Computed values

When TaW2ReSe8 [Pmm2] is calculated with DFT (r2SCAN), the spin polarization near the Fermi level is 6.56 % and the highest spin magnetic moment among all atomic sites is 0.444 Bohr magnetons.
When Y3CrC3 [Cmcm] is calculated with DFT (r2SCAN), the 11 component of the elastic stiffness tensor in Voigt notation is 232 GPa, the 12 component of the elastic stiffness tensor in Voigt notation is 83.5 GPa, the 13 component of the elastic stiffness tensor in Voigt notation is 58.5 GPa, the 22 component of the elastic stiffness tensor in Voigt notation is 219 GPa, the 23 component of the elastic stiffness tensor in Voigt notation is 55.1 GPa and the 33 component of the elastic stiffness tensor in Voigt notation is 277 GPa.
When Na3LiP2O7 [C2221] is calculated with DFT (r2SCAN), the rms vibrational amplitude of P in the a direction at 298 K is 0.088 Å, the u_rms(P) along b at 298 K is 0.089 Å, the square root of the c-axis mean-square displacement (MSD) of P at 298 K is 0.083 Å, the rms vibrational amplitude of O in the a direction at 298 K is 0.118 Å, the u_rms(O) along b at 298 K is 0.121 Å and the square root of the c-axis mean-square displacement (MSD) of O at 298 K is 0.115 Å.
We ran DFT (r2SCAN) on Li8Cd3 [R-3m] and found that its enthalpy of formation is -0.18 eV/atom.
We ran DFT (r2SCAN) on CrIr3 [Pm-3m] and found that its electric field gradient Vzz at Cr is 0.00 ×10²¹ V/m².
When Pb3Hg2S5 [I4/mmm] is calculated with DFT (r2SCAN), the V/N is 24.7 Å^3/atom.
When CaAg5In [I-4m2] is calculated with DFT (r2SCAN), the density of states N(E) averaged over approximately EF ± 0.2 eV is 0.362 states/eV per atom.
When SrMgAg2 [Pnma] is calculated with DFT (r2SCAN), the enthalpy of formation is -0.22 eV/atom.
We ran r2SCAN+U on Bi2NiUO8 [Cmmm] and found that its average Bader volume of Bi is 15.2 Å³, its average Bader volume of Ni is 10.1 Å³, its average Bader volume of U is 14.4 Å³ and its average Bader volume of O is 14.2 Å³.
We ran PBEsol+DMFT at 600 K with a fixed double counting, paramagnetic on TiFe4ZnSi2 [P4/mmm] (double counting: fixed, bands: pbesol, kelvin: 600) and found that its calculated paramagnetic-phase band gap from dynamical mean-field theory is 0.0 eV, its m*/m_band (DMFT) is 1.52, its coefficient of the T-linear electronic heat capacity per formula unit in DMFT is 27.0 mJ/(mol K²), its largest PM-state long-lived site magnetic moment along one axis calculated with DMFT is 0.32 Bohr magnetons and its largest DMFT instantaneous on-site magnetic moment (z component) is 1.68 Bohr magnetons.
We ran PET-OMat-S (machine-learned potential) on Li2HgSiS2Se2 [C2] and found that its wavenumber of the lowest-lying optical phonon at the Brillouin zone centre (negative if imaginary) is 46.18 1/cm.
We ran r2SCAN+rVV10 on Cs2HgPuCl6 [Pmmn] and found that its electric field gradient Vzz at Cs is 4.21 ×10²¹ V/m², its Cs-site field-gradient asymmetry parameter is 0.51, its unsigned quadrupole coupling constant (QCC) of Cs is 0.349 MHz and its max. NQR freq. (Cs) is 0.073 MHz.
We ran DFT (r2SCAN) on Sn2Ge3S2Te3 [Cm] (uniaxially strained by -0.5% along [100]) and found that its wavenumber of the lowest-lying optical phonon at the Brillouin zone centre (negative if imaginary) is 33.22 1/cm.
When NdIr5 [P6/mmm] is calculated with DFT (r2SCAN), the CIELAB lightness L* is 85, the a* (CIELAB colour) is -1, the CIELAB yellow-blue coordinate b* is 6 and the chroma C* is 6.
We ran hybrid DFT (HSE06) on silicon-site aluminum complexed with oxygen-site fluorine (AlSi–FO) in sinoite (disilicon dinitride oxide) and found that its pair binding energy (positive = bound) for (Al(Si)-F(O))^{×} from Al(Si)′ + F(O)^{•} is 1.57 eV and its pair binding energy (positive = bound) for (Al(Si)-F(O))′′ from Al(Si)′ + F(O)′ is -0.43 eV.
When Rb2Cr2NpS6 [C2/m] is calculated with DFT (r2SCAN), the average electron effective mass is 1.60 m₀.